First-principles data

| compound | symmetry | method | result |
|---|---|---|---|
| Ti4NbGaTe2 | C2/m, no. 12 | DFT (r2SCAN) | modulus of rigidity (G) 61 GPa; Young's modulus 159 GPa |
| TiCrAs | P4/nmm | DFT (r2SCAN) | volumetric mass density 6.47 g/cm³; cohesive energy per atom 4.33 eV atom⁻¹; electronic DOS g(EF) 0.597 per eV per atom |